r2SCAN+rVV10 gives SrAs2 (space group Pnma) a mean Bader charge (Sr) of 1.39 e and a mean Bader charge (As) of -0.70 e.

r2SCAN+rVV10 gives Pd4SnSb12 (space group Im-3) a mean Bader charge (Pd) of -0.50 e, a mean Bader charge (Sn) of 0.28 e and a mean Bader charge (Sb) of 0.14 e.